Simulation summary

Ba2AuIn4Ga3 in P-4m2 was studied in r2SCAN, where its field gradient Vzz (Ba) equals -3.32 ×10²¹ V/m², its field gradient's asymmetry (Ba) equals 0.53, its quadrupole coupling size (Ba) equals 18.9 MHz and its highest NQR line (Ba) equals 9.90 MHz.
In experiments on Cu on C (diamond), the work of adhesion is 0.23 J/m² (liquid metal, contact angle). a Cu(111)/C(0001) (graphite structure) stack was studied in r2SCAN+rVV10 (remark: this method failed its lab check), where its work of separation equals 0.45 J/m², its work of adhesion (at most twice the metal's surface energy) equals 0.45 J/m² and its contact angle equals 139 degrees.
As measured, Rh2O3 (III, Pbca) has a band gap of 1.2 eV. rhodium(III) oxide in R3̄c (structure from r2SCAN relaxation) was studied in r2SCANh, where its calculated least direct gap equals 2.19 eV.
Within r2SCAN, NbAuGaAl in Pmmm is found to have a unscreened plasma energy of free electrons of 4.60 eV, a least unscreened plasma energy over polarisations of 4.41 eV, a lowest plasmon of 17.04 eV, a sunlight absorbed by an opaque piece of 51 %, a daylight through a 10 nm film of 25 % and a width of hyperbolic range of 0.00 eV.
Within r2SCAN, Ti₃Cu₂Zn in P2/m is found to have a mean Bader charge (Ti) of 1.09 e, a mean Bader charge (Cu) of -1.14 e and a mean Bader charge (Zn) of -0.99 e.
A (001)-oriented surface of Bi₄Sb₃Te in Pm (Bi termination above 2 Sb) was studied in r2SCAN+rVV10, where its work function equals 4.09 eV.
Within r2SCAN with HSE06 band edges, a Si substitutional on Ga (Si_Ga) in rhombohedral gallium fluoride (remark: further charges may be stable) is found to have a zero phonon line (hole capture at charge 0) of 7.02 eV, a relaxation energy (hole capture at charge 0) of 2.10 eV, a mean phonon energy (hole capture at charge 0) of 60 meV, a lower bound on the Huang Rhys factor (hole capture at charge 0) of 34.7, a classical barrier to nonradiative capture (hole capture at charge 0) of 2.89 eV and an emission peak if radiative (hole capture at charge 0) of 4.92 eV.
Within r2SCAN, Sr₄Ga₂Si₅ in P2/m is found to have an interband ε2 (3 eV) of 9.0 and an interband ε2 (5 eV) of 7.5.